First-principles data

L12 GaFe<sub>3</sub>(111) (Pm-3m), outermost layer GaFe3, subsurface GaFe3 by r2SCAN -> mean in-plane tensile surface stress 2.3 N/m